DFT results

GGA-PBEsol predicts that CdZn8 (space group I4/mmm) has a conventional cell volume of 269.9 Å³ and a number of formula units Z of 2. rev-vdW-DF2 predicts that strontium bismuth iodide (Sr2BiI2) (space group P-3m1) has a unit-cell volume (5 atoms) of 209.8 Å³.